* Fe3CoB4 in Pm, No. 6: r²SCAN Fermi-level DOS projected onto Fe 3d orbitals (per eV per Fe atom) 0.67, Fermi-level DOS projected onto Co 3d orbitals (per eV per Co atom) 0.73, Fermi-level DOS projected onto B 2p orbitals (per eV per B atom) 0.11
* Fe5Co in C2/m: r²SCAN Fermi-level DOS projected onto Fe 3d orbitals (per eV per Fe atom) 0.48, Fermi-level DOS projected onto Co 3d orbitals (per eV per Co atom) 0.20